MgO (P6$_{3}$mc)
functional: DFT-r2SCAN
rms displacement along one axis at 298 K (Mg): 0.075 Å
rms displacement along one axis at 298 K (O): 0.076 Å

LaPd$_{5}$Al$_{2}$ (Immm)
functional: DFT-r2SCAN
permittivity at 633 nm (ε1): -1.7
permittivity at 633 nm (ε2): 21

ScAu$_{2}$Al$_{2}$ (P4/nmm)
functional: DFT-r2SCAN
permittivity at 633 nm (ε1): -0.67
permittivity at 633 nm (ε2): 15

MgAs$_{4}$ (P4$_{1}$2$_{1}$2)
functional: DFT-r2SCAN
net moment: 0.0 μB per atom